Computed values

Calculations on orthorhombic lanthanum yttrium sulfide (LaYS₃) in Cmcm, no. 63 with r²SCAN yield a unit cell volume (Z = 4) of 491.2 Å³.

Calculations on orthorhombic ScMg₂Pt in Cmcm, no. 63 with r²SCAN yield a unit cell volume of 319.5 Å³, a number of atoms in the cell of 16 and a volume per atom of 19.97 Å³.

With GGA-PBEsol, we obtain for tetragonal NaAgF₂ in P4/mmm, no. 123 a unit cell volume (Z = 1) of 55.58 Å³.

Calculations on orthorhombic LiEuF₃ in Pnma, no. 62 with r2SCAN+rVV10 yield a unit cell volume of 228.4 Å³, a number of atoms in the cell of 20 and a volume per atom of 11.42 Å³.

Calculations on orthorhombic Mn₃Zn₁₁ in Immm, no. 71 with MACE-MPA-0 (machine-learned potential) yield a unit cell volume of 418.1 Å³ and a number of formula units Z of 2.

With r²SCAN, we obtain for Y2Si(PO4)2(P2O7) in P21212 a unit cell volume (44 atoms) of 625.7 Å³ and a volume per atom of 14.22 Å³.

With HSEsol, we obtain for rhombohedral Ga₁₅Al₁₆Si₂As₃₁ in R3m, no. 160 a unit cell volume (hexagonal axes, Z = 3) of 4307 Å³.

Calculations on tetragonal FeCo₂PtN in P4/mmm, no. 123 with rVV10 yield a unit cell volume (5 atoms) of 57.22 Å³.

Calculations on TaNbS4 in P1 with rev-vdW-DF2 yield a unit cell volume of 462.5 Å³ and a number of formula units Z of 4.

Calculations on tetragonal ZrCo₂Al in I4/mmm, no. 139 with HSE (remark: doubtful) yield a unit cell volume of 120.6 Å³, a number of formula units Z of 2 and a volume per atom of 15.08 Å³.

Calculations on orthorhombic ZnGeO₂ in P2₁2₁2₁, no. 19 with r²SCAN yield a unit cell volume of 232.0 Å³, a number of formula units Z of 4 and a volume per atom of 14.50 Å³.

With HSE06+D3(BJ), we obtain for monoclinic Bi₈Te₉S₃ in Pm, no. 6 a unit cell volume of 611.2 Å³ and a number of formula units Z of 1.

With LDA, we obtain for orthorhombic osmium diboride in Pmmn, no. 59 a unit cell volume of 54.01 Å³, a number of formula units Z of 2 and a volume per atom of 9.001 Å³.

Calculations on alpha-yttrium with GGA-PBE yield a unit cell volume (2 atoms) of 65.63 Å³.

Calculations on monoclinic InGaSbAs in Pm, no. 6 with GGA-PBEsol yield a unit cell volume (8 atoms) of 227.2 Å³ and a volume per atom of 28.40 Å³.

With GGA-PBEsol, we obtain for MoWO6 in P4mm a unit cell volume (8 atoms) of 111.3 Å³.

Calculations on BeCdGe2As4 in I-4 with MACE-MPA-0 (machine-learned potential) yield a unit cell volume of 372.3 Å³ and a number of formula units Z of 2.

Calculations on orthorhombic W₂SeS₃ in Pnma, no. 62 with r²SCAN yield a unit cell volume of 475.9 Å³ and a number of formula units Z of 4.

Calculations on Sr2Hg3CdO6 in C2/m with SCAN yield a unit cell volume of 447.6 Å³ and a number of atoms in the cell of 24.

With HSE, we obtain for TaNb3AsN3 in Pmm2 a unit cell volume (8 atoms) of 98.59 Å³.

With GGA-PBE, we obtain for cubic LiRhBe₄ in F-43m, no. 216 a unit cell volume of 226.3 Å³ and a number of atoms in the cell of 24.

With SevenNet-l3i5 (machine-learned potential), we obtain for orthorhombic Nb₅Ir₇ in Pmm2, no. 25 a unit cell volume (Z = 1) of 191.6 Å³.

Calculations on hexagonal platinum silicide (PtSi) in P6₃mc, no. 186 with PET-OMat-S (machine-learned potential) (remark: doubtful: it relaxed to a cell whose proportions differ from the given one's by over 8%) yield a unit cell volume (4 atoms) of 76.14 Å³.

Calculations on Cd2GaBiO6 in R3 with MACE-MPA-0 (machine-learned potential) yield a unit cell volume (hexagonal axes) of 384.1 Å³ and a number of atoms in the cell of 30.